With DFT (r2SCAN), we obtain for triclinic Cu2PdO4 [P-1] a lattice vibrational entropy at 50 K of 6.3 J/(mol K), a lattice vibrational entropy at 100 K of 29.4 J/(mol K), a lattice vibrational entropy at 200 K of 84.0 J/(mol K), a lattice vibrational entropy at 298 K of 133.0 J/(mol K), a lattice vibrational entropy at 600 K of 239.4 J/(mol K) and a lattice vibrational entropy at 1000 K of 324.8 J/(mol K).
Calculations on monoclinic Zn2TiF8 [C2/m] with DFT (r2SCAN) yield a lattice vibrational entropy at 50 K of 19 J/(mol K), a lattice vibrational entropy at 100 K of 70 J/(mol K), a lattice vibrational entropy at 200 K of 176 J/(mol K), a lattice vibrational entropy at 298 K of 262 J/(mol K), a lattice vibrational entropy at 600 K of 434 J/(mol K) and a lattice vibrational entropy at 1000 K of 571 J/(mol K).